According to DFT-r2SCAN, amorphous Ni<sub>0.75</sub>Cu<sub>0.17</sub>Si<sub>0.08</sub> (remark: a learned potential made the glass; some cells are partly ordered) has a vibrational entropy S<sub>vib</sub> at 300 K of 3.58 k_B per atom and an energy of zero-point motion of 37.5 meV per atom. According to r²SCAN+rVV10, amorphous Sn56Si30Al14 oxide (remark: a learned potential made the glass) has a vibrational entropy S<sub>vib</sub> at 300 K of 2.07 k_B per atom and an energy of zero-point motion of 82.1 meV per atom. According to r²SCAN+rVV10, amorphous Ge<sub>0.35</sub>Sb<sub>0.32</sub>Te<sub>0.33</sub> (remark: a learned potential made the glass) has a vibrational entropy S<sub>vib</sub> at 300 K of 5.44 k_B per atom and an energy of zero-point motion of 21.3 meV per atom. According to DFT-r2SCAN, amorphous Mo63Si37 (remark: a learned potential made the glass) has a vibrational entropy S<sub>vib</sub> at 300 K of 3.30 k_B per atom and an energy of zero-point motion of 42.7 meV per atom. At the r²SCAN+rVV10 level, amorphous Sn<sub>0.56</sub>Si<sub>0.23</sub>In<sub>0.21</sub>O<sub>1.89</sub> (remark: a learned potential made the glass) shows a vibrational entropy S<sub>vib</sub> at 300 K of 2.27 k_B per atom and an energy of zero-point motion of 75.7 meV per atom. At the r²SCAN+rVV10 level, amorphous Ge–Te (25 at.% Ge and 75 at.% Te) (remark: a learned potential made the glass) shows a vibrational entropy S<sub>vib</sub> at 300 K of 5.80 k_B per atom and an energy of zero-point motion of 19.4 meV per atom. At the r²SCAN+rVV10 level, amorphous aluminum silicon oxynitride (Si/(Al+Si) = 0.26, N/(N+O) = 0.43) (remark: a learned potential made the glass) shows a vibrational entropy S<sub>vib</sub> at 300 K of 1.47 k_B per atom and an energy of zero-point motion of 97.3 meV per atom. At the r²SCAN+rVV10 level, amorphous aluminum hafnium silicon oxynitride (Hf/(Al+Hf+Si) = 0.17, Si/(Al+Hf+Si) = 0.07, N/(N+O) = 0.08) (remark: a learned potential made the glass) shows a vibrational entropy S<sub>vib</sub> at 300 K of 1.71 k_B per atom and an energy of zero-point motion of 88.0 meV per atom. At the r²SCAN+rVV10 level, amorphous Si93Mg7 oxynitride with 82% N (remark: a learned potential made the glass) shows a vibrational entropy S<sub>vib</sub> at 300 K of 1.29 k_B per atom and an energy of zero-point motion of 109 meV per atom. According to r²SCAN+rVV10, amorphous Ge7Te54S39 (remark: a learned potential made the glass) has a vibrational entropy S<sub>vib</sub> at 300 K of 5.12 k_B per atom and an energy of zero-point motion of 27.5 meV per atom. At the r²SCAN+rVV10 level, amorphous Zr<sub>0.89</sub>Ti<sub>0.11</sub>O<sub>2</sub> (remark: a learned potential made the glass) shows a vibrational entropy S<sub>vib</sub> at 300 K of 2.21 k_B per atom and an energy of zero-point motion of 69.1 meV per atom. At the r²SCAN+rVV10 level, amorphous Ta87Ti13 oxide (remark: a learned potential made the glass) shows a vibrational entropy S<sub>vib</sub> at 300 K of 2.39 k_B per atom and an energy of zero-point motion of 72.2 meV per atom.